CsSnCl₂Br (space group P4/mmm, #123) | DFT (r2SCAN) | unit cell volume (5 atoms): 181.7 Å³ | volume per atom: 36.35 Å³
Ca₈Al (space group I4/mmm, #139) | DFT (r2SCAN) | unit cell volume: 676.6 Å³ | number of atoms in the cell: 18 | volume per atom: 37.59 Å³
GeSiC2 (space group R3m) | PET-OMat-S (machine-learned potential) | unit cell volume (hexagonal axes, 12 atoms): 135.8 Å³
TlSbSeTe (space group Pmm2, #25) | DFT-LDA | unit cell volume (Z = 3): 337.8 Å³ | volume per atom: 28.15 Å³
SnGeO4 (space group P21212) | SevenNet-0 (machine-learned potential) | unit cell volume: 131.2 Å³ | number of formula units Z: 2
NbTa₂ (space group Fd-3m, #227) | r²SCAN+D3(BJ)-ATM | unit cell volume (24 atoms): 447.5 Å³
MgLa2TlN (space group P4/mmm) | DFT (r2SCAN) | unit cell volume: 119.5 Å³ | number of atoms in the cell: 5 | volume per atom: 23.90 Å³
barium calcium carbonate (space group P2₁/m, #11) | DFT (PBE) | unit cell volume (20 atoms): 277.2 Å³
Ba₂NI (space group R-3m, #166) | DFT (PBE) | unit cell volume (hexagonal axes): 391.8 Å³ | number of formula units Z: 3
MgLu2Ag (space group Fm-3m) | OFR2 | unit cell volume: 369.5 Å³ | number of atoms in the cell: 16 | volume per atom: 23.09 Å³
RbCaPu2Cl8 (space group P2/m) | r²SCAN+rVV10 | unit cell volume: 371.0 Å³ | number of atoms in the cell: 12
hafnium silicon telluride (space group P4/nmm, #129) | DFT (PBE) | unit cell volume: 138.4 Å³ | number of formula units Z: 2
Li8GeO6 (space group P63cm) | DFT-LDA | unit cell volume: 263.9 Å³ | number of atoms in the cell: 30
Mo₃WSe₈ (space group Imm2, #44) | rev-vdW-DF2 | unit cell volume: 493.3 Å³ | number of atoms in the cell: 24
half-Heusler TiPtGe (space group F-43m, #216) | PET-MAD-S 1.6 (machine-learned potential) | unit cell volume (12 atoms): 210.5 Å³ | volume per atom: 17.54 Å³
Ga4Al3N2As5 (space group R3m) | PET-OMAD-S (machine-learned potential) | unit cell volume (hexagonal axes, 42 atoms): 800.3 Å³
lonsdaleite (carbon) (space group P6₃/mmc, #194) | DFT (PBE) | unit cell volume (4 atoms): 22.85 Å³
NaLiSb₂Se₄ (space group Cm, #8) | PET-OMat-S (machine-learned potential) | unit cell volume: 419.5 Å³ | number of formula units Z: 2
shandite-type Pd₃Pb₂S₂ | DFT (PBEsol) | unit cell volume (hexagonal axes, 21 atoms): 422.3 Å³ | volume per atom: 20.11 Å³
Co₃Pt₂Ni (space group P3m1, #156) | SevenNet-l3i5 (machine-learned potential) | unit cell volume: 77.79 Å³ | number of formula units Z: 1
Ti₄Se₅Te₃ (space group P3m1, #156) | r²SCAN+rVV10 | unit cell volume: 291.9 Å³ | number of atoms in the cell: 12
Ir₃NiSi₂ (space group P-4m2, #115) | MACE-MPA-0 (machine-learned potential) | unit cell volume: 86.85 Å³ | number of formula units Z: 1
ZrWO4 (space group P2/c) | DFT (PBE) | unit cell volume: 163.9 Å³ | number of formula units Z: 2
zinc thiogallate (space group Imma, #74) | DFT (r2SCAN) | unit cell volume (Z = 4): 521.9 Å³ | volume per atom: 18.64 Å³